Calculated properties

| crystal | space group | method | remark | total spin moment [μB/formula unit] |
|---|---|---|---|---|
| Tl2GaAlTe4 | I-42m, no. 121 | r²SCAN+rVV10 | - | 0.00 |
| FePtNi2 | P4/mmm | rSCAN | - | 5.28 |
| La6Ce3N10 | Cm, no. 8 | r2SCAN | - | 0.00 |
| Ba7InBi2O2 | I4/mmm, no. 139 | r²SCAN+rVV10 | - | 0.00 |
| CeMg6Zn3 | P6/mmm, no. 191 | r2SCAN | the magnetic order is undecided | 0.00 |
| RbSrAuTe | P4/mmm, no. 123 | r2SCAN | - | 0.00 |
| Bi7Ir(PO4)8 | P1, no. 1 | r²SCAN+rVV10 | - | 0.00 |
| EuO | Fm-3m | r2SCAN | - | 7.0 |
| Ga4Sn3Ta3S20 | P1, no. 1 | r2SCAN | - | 0.00 |
| Ni3Co7 | C2/m, no. 12 | PBEsol | another spin order may be lower | 13.17 |
| Co3Si | P63/mmc, no. 194 | OFR2 | - | 3.23 |
| Rb2LaSb4O12F | R-3, no. 148 | r²SCAN+rVV10 | - | 0.00 |
| LiBiO3 | Pccn, no. 56 | r2SCAN | - | 0.00 |
| Cs2FeO(AsO4) | C2/m, no. 12 | r²SCAN+U | - | 0.00 |
| Na5TaWSe8 | P-4, no. 81 | r²SCAN+rVV10 | - | 0.00 |
| K3MoTe4 | I-43m, no. 217 | r2SCAN | another spin order may be lower | 1.00 |